First-principles data

Q: What does HSE06+D3(BJ) give for TiSnTaTe₆ [#156]?
A: The unit cell volume (Z = 1) is 237.0 Å³.